Simulation summary

DFT (r2SCAN) run on orthorhombic YAgS2 [Pnma, #62] finished: average Bader volume of Ag = 18.9 Å^3, average Bader volume of Y = 14.6 Å^3, average Bader volume of S = 24.5 Å^3